Calculated properties

compound  space group  functional  unit-cell volume [Å³]  number of atoms in the cell
Cu2ZrRuO6  P21  r2SCAN  222.4  20